Computed values

Calculations on Pd$_2$Ba$_2$Si$_3$Ge$_3$ in #5 with HSE06 yield a mean atomic volume of 20.6 Å³/atom.
With r2SCAN, we obtain for Pd$_3$Mg in #194 a mean atomic volume of 15.3 Å³/atom.
Calculations on Zn2VO4(OH) in Pnma with r2SCAN yield a mean atomic volume of 10.8 Å³/atom.
With MACE-MPA-0 (machine-learned potential), we obtain for RbNaO6 in C2/m (remark: doubtful: it relaxed to a cell whose proportions differ from the given one's by over 8%) a mean atomic volume of 16.8 Å³/atom.
Calculations on Sr2InOsO6 in P21/c with r2SCAN yield a mean atomic volume of 13.1 Å³/atom.
Calculations on AlNiY in #189 with LDA yield a mean atomic volume of 17.1 Å³/atom.
Calculations on GaY$_3$O$_6$ in #36 (+2% (001) biaxial strain) with PET-MAD-S 1.6 (machine-learned potential) yield a mean atomic volume of 13.7 Å³/atom.
Calculations on Cs3TlCd2Br8 in P-3m1 with r2SCAN+rVV10 yield a mean atomic volume of 40.4 Å³/atom.
With PET-OMat-S (machine-learned potential), we obtain for Ca2PdNiZn in Imm2 (+1.5% biaxial strain in the (001) plane) a mean atomic volume of 20.9 Å³/atom.
Calculations on IrAgAsO$_6$ in #163 with r2SCAN yield a mean atomic volume of 11.8 Å³/atom.
Calculations on TiW18O38 in C2 with r2SCAN+U yield a mean atomic volume of 11.6 Å³/atom.
Calculations on GaCu$_2$Ti in #216 with LAK yield a mean atomic volume of 14.0 Å³/atom.